Computed values

CuMn$_{2}$Se$_{4}$ (C2/m); PBEsol; unit cell volume (14 atoms): 248.5 Å³; volume per atom: 17.75 Å³